Formula & Symmetry & Case & Functional & Remark & Result \\
\hline
D022 titanium trialuminide & - & (001) in-plane biaxial strain of +0.75% & EAM (force field) & doubtful: it relaxed to a cell whose proportions differ from the given one's by over 8% & strain energy E_s 0.869 meV/atom; ⟨σ_∥⟩ (tension positive) 1.090 GPa \\
hawleyite (cadmium sulfide) & - & (001) in-plane biaxial strain of -1.2% & PET-OMAD-S (machine-learned potential) & - & strain energy E_s 1.068 meV/atom; ⟨σ_∥⟩ (tension positive) -0.573 GPa \\
GeSi3 & P3m1, No. 156 & (0001) in-plane biaxial strain of -1.6% & AM05 & - & strain energy E_s 7.298 meV/atom; ⟨σ_∥⟩ (tension positive) -3.600 GPa \\
wurtzite zinc oxide & - & (0001) in-plane biaxial strain of -0.8% & PBE & - & strain energy E_s 1.125 meV/atom; ⟨σ_∥⟩ (tension positive) -1.719 GPa \\
Sb2SeTe2 & R3m & +2% uniaxial strain along [11-20], other dimensions held & PBE+D3(BJ) & - & strain energy E_s 2.943 meV/atom; uniaxial normal stress (compression negative) 1.596 GPa \\
cubic BAs & F-43m & -2.25% uniaxial strain along [110] & PET-MAD-S 1.6 (machine-learned potential) & - & strain energy E_s 6.494 meV/atom; uniaxial normal stress (compression negative) -6.839 GPa \\
wurtzite boron phosphide & P6_3mc, No. 186 & -3.6% biaxial strain parallel to (11-20), zero out-of-plane strain & rSCAN & - & strain energy E_s 48.67 meV/atom; ⟨σ_∥⟩ (tension positive) -19.94 GPa \\
LaAuGe & P6_3mc, No. 186 & uniaxial strain ∥ [0001]: +1.6% & PBEsol & - & strain energy E_s 1.247 meV/atom; uniaxial normal stress (compression negative) 0.911 GPa \\
3C-SiC & F-43m & -1.6% uniaxial strain along [110] & MACE-MPA-0 (machine-learned potential) & - & strain energy E_s 3.434 meV/atom; uniaxial normal stress (compression negative) -6.555 GPa \\
3C-silver & - & (001) in-plane biaxial strain of -0.75% & SevenNet-l3i5 (machine-learned potential) & - & strain energy E_s 0.456 meV/atom; ⟨σ_∥⟩ (tension positive) -0.552 GPa \\
Li2CuSb & F-43m & +2% uniaxial strain along [111] & PET-OMat-S (machine-learned potential) & - & strain energy E_s 2.190 meV/atom; uniaxial normal stress (compression negative) 2.118 GPa \\
B1 calcium selenide & - & (001) in-plane biaxial strain of +2% & r2SCAN+rVV10 & - & strain energy E_s 7.957 meV/atom; ⟨σ_∥⟩ (tension positive) 2.403 GPa \\
germanium carbide & R-3m, No. 166 & (0001) in-plane biaxial strain of -2.4% & GFN1-xTB (tight binding) & - & strain energy E_s 16.76 meV/atom; ⟨σ_∥⟩ (tension positive) -9.088 GPa \\
FeNiB2 & I-4m2, No. 119 & (001) in-plane biaxial strain of -2.4% & PET-OMat-S (machine-learned potential) & - & strain energy E_s 11.98 meV/atom; ⟨σ_∥⟩ (tension positive) -10.43 GPa \\
SnSi3 & P3m1 & -2.4% biaxial strain in the (0001) plane, other dimensions held & PET-OMat-S (machine-learned potential) & - & strain energy E_s 14.95 meV/atom; ⟨σ_∥⟩ (tension positive) -4.385 GPa \\
cubic potassium tantalate & - & (001) in-plane biaxial strain of -3.6% & PBE & - & strain energy E_s 56.75 meV/atom; ⟨σ_∥⟩ (tension positive) -21.05 GPa \\
galena (lead sulfide) & Fm-3m, No. 225 & (001) in-plane biaxial strain of +2% & PET-OMAD-S (machine-learned potential) & - & strain energy E_s 8.715 meV/atom; ⟨σ_∥⟩ (tension positive) 2.579 GPa \\
GeSi2O6 & C2 & -1% uniaxial strain along [100] & PBE & - & strain energy E_s 0.345 meV/atom; uniaxial normal stress (compression negative) -0.638 GPa \\
AlBAs2 & P-4m2, No. 115 & +2% biaxial strain parallel to (001), zero out-of-plane strain & PET-OMAD-S (machine-learned potential) & - & strain energy E_s 8.649 meV/atom; ⟨σ_∥⟩ (tension positive) 3.679 GPa \\
CrNiAs & P-62m, No. 189 & +2.25% shear, axes [11-20] and [1-100] & CHGNet 0.3.0 (machine-learned potential) & - & strain energy E_s 0.443 meV/atom; stress in shear 0.501 GPa \\
wurtzite gallium nitride & - & (0001) in-plane biaxial strain of -3% & SCAN & - & strain energy E_s 30.27 meV/atom; ⟨σ_∥⟩ (tension positive) -15.23 GPa \\
HfSiC2 & P3m1, No. 156 & uniaxial strain ∥ [1-100]: +2% & PBEsol & - & strain energy E_s 3.032 meV/atom; uniaxial normal stress (compression negative) 3.940 GPa \\
antifluorite sodium oxide & - & (110) in-plane biaxial strain of +0.8% & PBE & - & strain energy E_s 0.576 meV/atom; ⟨σ_∥⟩ (tension positive) 0.767 GPa \\
sodium indate & R-3m, No. 166 & uniaxial strain ∥ [0001]: +0.5% & PBEsol & - & strain energy E_s 0.082 meV/atom; uniaxial normal stress (compression negative) 0.653 GPa \\
glaserite-type K3NaCr2O8 & - & uniaxial ε_[0001] = -3%, ε_⊥ = 0 & LDA & - & strain energy E_s 4.561 meV/atom; uniaxial normal stress (compression negative) -3.589 GPa \\
Pb3HfNb2O9 & Cmmm & +1% biaxial strain in the (001) plane, other dimensions held & PET-OMat-S (machine-learned potential) & - & strain energy E_s 3.430 meV/atom; ⟨σ_∥⟩ (tension positive) 3.792 GPa \\
half-Heusler YNiSb & - & uniaxial strain ∥ [001]: +1.5% & PBEsol & - & strain energy E_s 2.544 meV/atom; uniaxial normal stress (compression negative) 2.690 GPa \\
Sn2SiGeO8 & Pmmm, No. 47 & uniaxial ε_[100] = +1%, ε_⊥ = 0 & PET-MAD-S 1.6+D3(BJ) (machine-learned potential) & - & strain energy E_s 1.561 meV/atom; uniaxial normal stress (compression negative) 4.770 GPa \\
sodium hexafluoroantimonate & Fm-3m, No. 225 & uniaxial strain ∥ [111]: +1.5% & r2SCAN & - & strain energy E_s 0.110 meV/atom; uniaxial normal stress (compression negative) 0.176 GPa \\
sphalerite zinc selenide & - & (111) in-plane biaxial strain of +2% & PET-OMat-S (machine-learned potential) & - & strain energy E_s 6.844 meV/atom; ⟨σ_∥⟩ (tension positive) 2.249 GPa \\
zinc-blende indium phosphide & - & uniaxial strain ∥ [111]: -1.5% & PBE+D3(BJ) & - & strain energy E_s 1.953 meV/atom; uniaxial normal stress (compression negative) -1.586 GPa \\
ScAlN2 & P-4m2 & +1% biaxial strain in the (001) plane & PBE & - & strain energy E_s 1.292 meV/atom; ⟨σ_∥⟩ (tension positive) 1.692 GPa \\